{"compound": "tetragonal RaReO4", "space_group": "#88", "method": "HSE06", "sizes of the largest moments within atomic spheres (Re) [μB]": 0.33}
{"compound": "hexagonal Ti4AuC2Bi", "space_group": "#187", "method": "r2SCAN", "resistivity times mean free path along worst axis [×10⁻¹⁶ Ω m²]": 19.7}